Computed values

Within r²SCAN, Li₃Rh₄H₄ in P-6m2 is found to have a heat of formation of -0.1 eV/atom.

Ra2SrUO6 in P21/c was studied in r²SCAN, where its heat of formation equals -3.3 eV/atom.

RbAgHfTe₃ in Cmcm was studied in r2SCAN+rVV10, where its heat of formation equals -0.9 eV/atom.

Within r²SCAN, Sc₃Al₂C₂O₂N in R-3m is found to have a heat of formation of -1.9 eV/atom.

Within r²SCAN, ThMn₄As₄ in P2/m is found to have a heat of formation of -0.6 eV/atom.

Cs7K7As2Te4 in P3m1 was studied in PBE, where its heat of formation equals -0.7 eV/atom.

Within r²SCAN, KSmCu2As2 in P-3m1 is found to have a heat of formation of -0.8 eV/atom.

Within r2SCAN+rVV10, K₂PdTe₂ in Immm is found to have a heat of formation of -0.9 eV/atom.

Within rSCAN, A15 V₃Si in Pm-3n (remark: doubtful: it includes the strain energy of another functional's geometry) is found to have a heat of formation of -0.5 eV/atom. Measurements on V3Si (Pm-3n) find a formation enthalpy of -36.9 kcal/mol, or -0.4 eV/atom (298 K).

Within r²SCAN, Hf2Ga2C in P-3m1 is found to have a heat of formation of -0.7 eV/atom.

AgCu₂Sn in P-6m2 was studied in PBE, where its heat of formation equals 0.2 eV/atom.

UOs in Pm-3m was studied in r²SCAN, where its heat of formation equals 0.0 eV/atom.

BaNbO₂N in P3₁ was studied in r²SCAN, where its heat of formation equals -2.5 eV/atom.

BaSn₄Te₅ in I4/m was studied in r²SCAN, where its heat of formation equals -0.6 eV/atom.

Within r²SCAN, Sc₂Zr₃IrPt₂ in Cmcm is found to have a heat of formation of -0.9 eV/atom.

BaCd₃Ge₂ in P6/mmm was studied in r²SCAN, where its heat of formation equals -0.1 eV/atom.

Within r²SCAN, Sr₂RhAu in Fm-3m is found to have a heat of formation of -0.4 eV/atom.

Within PBE, FeCo₂Zn in Fm-3m is found to have a heat of formation of 0.0 eV/atom.

Zr6FeAl2 in P-62m was studied in r²SCAN, where its heat of formation equals -0.3 eV/atom.

Tl₃SbTe₄ in I-43m was studied in r2SCAN+rVV10, where its heat of formation equals -0.2 eV/atom.

HgCd(SeCN)4 in I-4 was studied in r²SCAN, where its heat of formation equals 0.2 eV/atom.

Within LDA, Hf3BPb in Pm-3m is found to have a heat of formation of -0.3 eV/atom.

Within r2SCAN+D4, MoSb₂O₆ in Fmm2 is found to have a heat of formation of -1.8 eV/atom.

Within r²SCAN, CaPd3S4 in Pm-3n is found to have a heat of formation of -0.9 eV/atom.

NiPdCu₂ in Fm-3m was studied in r²SCAN, where its heat of formation equals 0.0 eV/atom.

Within r2SCAN+rVV10, Ta₂CS₂ in P6₃/mmc is found to have a heat of formation of -0.8 eV/atom.

BaAl₄ in I4/mmm was studied in r2SCAN+rVV10, where its heat of formation equals -0.3 eV/atom. When BaAl4 (I4/mmm) is measured, the formation enthalpy is -28 kcal/mol (298 K).

ordered Ba₀.₅Sr₀.₅Te in R-3m was studied in r2SCAN+rVV10, where its heat of formation equals -2.1 eV/atom.

Within PBE, C40 NbSi₂ in P6₄22 is found to have a heat of formation of -0.6 eV/atom. As measured, it has a formation enthalpy of -138.1 kJ/mol (hexagonal, 298 K).

Within r²SCAN, M'-HoTaO₄ is found to have a heat of formation of -3.6 eV/atom.

GeOF₂ in C2/c was studied in r2SCAN+D4, where its heat of formation equals -2.2 eV/atom.

Within r²SCAN, Tc₂B₂C in P6₃/mmc is found to have a heat of formation of -0.3 eV/atom.